r2SCAN+U predicts that monoclinic LiCaNp2O8 (No. 8) has a magnetic polarization J of 0.071 T.

r2SCAN+U+rVV10 gives trigonal TlSnVCl6 (No. 149) a magnetic polarization J of 0.088 T.

As measured, MnV2O4 (Fd-3m) has a saturation moment per atom of 0.293 μB (spinel). r2SCAN gives cubic MnV2O4 (remark: the magnetic order is undecided) a magnetic polarization J of 0.46 T.

r2SCAN+U gives trigonal Sr3FeSn2O9 (No. 164) a magnetic polarization J of 0.24 T and a spin polarisation at the Fermi level of 100 %.

r2SCAN+U gives monoclinic Cs3K2VF9 (No. 12) a magnetic polarization J of 0.038 T.

r2SCAN predicts that orthorhombic ZrPdAl (No. 62) has a magnetic polarization J of 0.13 T and a spin polarisation at the Fermi level of 8 %.

r2SCAN+U+rVV10 predicts that triclinic MoCl5 (No. 2) has a magnetic polarization J of 0.078 T.

r2SCAN predicts that tetragonal Ca10Si6F (No. 121) has a magnetic polarization J of 0.026 T and a spin polarisation at the Fermi level of -72 %.

r2SCAN+U gives rhombohedral Ba7Fe(BO3)6 (No. 148) a magnetic polarization J of 0.099 T and a spin polarisation at the Fermi level of 99 %.

r2SCAN predicts that BaMg2PdAl (P4/mmm) has a magnetic polarization J of 0.082 T and a spin polarisation at the Fermi level of 18 %.

r2SCAN+U gives ZnNi2O4 (I41/amd) a magnetic polarization J of 0.34 T.

r2SCAN predicts that tetragonal VNi12Al3 (No. 123) has a magnetic polarization J of 0.12 T and a spin polarisation at the Fermi level of -66 %.